HSE06 with spin–orbit coupling predicts that electrons in B2CS (I-42d) has a peak relaxation-time-normalized power factor at 300 K with S at least 100 μV K⁻¹ in absolute value of 7.5 ×10¹⁰ W/(m K² s). HSE06 with spin–orbit coupling gives mobile holes (h⁺) in BiAsSe3 (R3m) a (PF/τ)_max (300 K) of 18 ×10¹⁰ W/(m K² s), a (PF/τ)_max (600 K) of 39 ×10¹⁰ W/(m K² s) and a (PF/τ)_max (900 K) of 61 ×10¹⁰ W/(m K² s). HSE06 with spin–orbit coupling predicts that holes in AgBS2 (I-42d) has a (PF/τ)_max (300 K) of 29 ×10¹⁰ W/(m K² s), a (PF/τ)_max (600 K) of 72 ×10¹⁰ W/(m K² s) and a (PF/τ)_max (900 K) of 100 ×10¹⁰ W/(m K² s). HSE06 with spin–orbit coupling gives holes in TlBa2(OH)7 (C2/c) (remark: The holes are so heavy that they may hop rather than move in bands, which the calculation assumes) a (PF/τ)_max (900 K) of 5.2 ×10¹⁰ W/(m K² s). HSE06 with spin–orbit coupling gives mobile holes (h⁺) in A-type yttria a peak relaxation-time-normalized power factor at 300 K with S at least 100 μV K⁻¹ in absolute value of 10 ×10¹⁰ W/(m K² s). HSE06 with spin–orbit coupling gives n-type carriers in CaAl2SiO6 (Cc) a (PF/τ)_max (300 K) of 2.7 ×10¹⁰ W/(m K² s), a (PF/τ)_max (600 K) of 7.6 ×10¹⁰ W/(m K² s) and a (PF/τ)_max (900 K) of 14 ×10¹⁰ W/(m K² s). HSE06 with spin–orbit coupling gives holes in Zn2SnTe4 (P-42m) a (PF/τ)_max (300 K) of 5.7 ×10¹⁰ W/(m K² s), a (PF/τ)_max (600 K) of 22 ×10¹⁰ W/(m K² s) and a (PF/τ)_max (900 K) of 43 ×10¹⁰ W/(m K² s). HSE06 with spin–orbit coupling predicts that n-type carriers in B20 rhodium silicide (P213) has a (PF/τ)_max (300 K) of 2.3 ×10¹⁰ W/(m K² s), a (PF/τ)_max (600 K) of 7.8 ×10¹⁰ W/(m K² s) and a (PF/τ)_max (900 K) of 13 ×10¹⁰ W/(m K² s). r2SCAN with spin–orbit coupling predicts that n-type carriers in Ca3In2As4 (Pnnm) (remark: The undoped crystal's own electrons and holes change the coefficient by 10 μV/K or more up to 10¹⁸ per cm³ at 900 K, and the second set's often at heavier doping and lower temperature too. Those values hang on the gap, and on giving electrons and holes the same relaxation time. r2SCAN usually makes a gap too narrow. HSE06 gives these bands a gap of 0.82 eV) has a (PF/τ)_max (300 K) of 8.6 ×10¹⁰ W/(m K² s), a (PF/τ)_max (600 K) of 19 ×10¹⁰ W/(m K² s) and a (PF/τ)_max (900 K) of 29 ×10¹⁰ W/(m K² s). r2SCAN with spin–orbit coupling predicts that n-type carriers in Sr2TaN3 (Cmc21) has a (PF/τ)_max (300 K) of 6.1 ×10¹⁰ W/(m K² s), a (PF/τ)_max (600 K) of 18 ×10¹⁰ W/(m K² s) and a (PF/τ)_max (900 K) of 32 ×10¹⁰ W/(m K² s). r2SCAN with spin–orbit coupling gives mobile holes (h⁺) in Ba2SrMoO6 (C2/m) a (PF/τ)_max (300 K) of 13 ×10¹⁰ W/(m K² s), a (PF/τ)_max (600 K) of 20 ×10¹⁰ W/(m K² s) and a (PF/τ)_max (900 K) of 25 ×10¹⁰ W/(m K² s). HSE06 with spin–orbit coupling gives holes in MoO2F2 (Pmc21) a (PF/τ)_max (300 K) of 10 ×10¹⁰ W/(m K² s), a (PF/τ)_max (600 K) of 19 ×10¹⁰ W/(m K² s) and a (PF/τ)_max (900 K) of 26 ×10¹⁰ W/(m K² s). r2SCAN with spin–orbit coupling gives electrons in Ag2Al2GeO6 (C2/m) a (PF/τ)_max (300 K) of 3.4 ×10¹⁰ W/(m K² s), a (PF/τ)_max (600 K) of 9.4 ×10¹⁰ W/(m K² s) and a (PF/τ)_max (900 K) of 17 ×10¹⁰ W/(m K² s). HSE06 with spin–orbit coupling predicts that holes in Zr2NiRuSb2 (I-42d) has a peak relaxation-time-normalized power factor at 300 K with S at least 100 μV K⁻¹ in absolute value of 11 ×10¹⁰ W/(m K² s). HSE06 with spin–orbit coupling gives n-type carriers in CuP4N7 (Pmn21) a (PF/τ)_max (300 K) of 26 ×10¹⁰ W/(m K² s), a (PF/τ)_max (600 K) of 44 ×10¹⁰ W/(m K² s) and a (PF/τ)_max (900 K) of 50 ×10¹⁰ W/(m K² s). HSE06 with spin–orbit coupling predicts that n-type carriers in lutetium orthovanadate (LuVO4) (Cmcm) has a (PF/τ)_max (300 K) of 4.8 ×10¹⁰ W/(m K² s), a (PF/τ)_max (600 K) of 12 ×10¹⁰ W/(m K² s) and a (PF/τ)_max (900 K) of 19 ×10¹⁰ W/(m K² s).